First-principles data

Calculations on TaNiS3 [P21/m] with r²SCAN+rVV10 yield a calculated band gap with spin-orbit coupling of 0.00 eV.

Calculations on AgAuSbTe3 [P21/m] with r²SCAN+rVV10 yield a calculated band gap with spin-orbit coupling of 0.00 eV.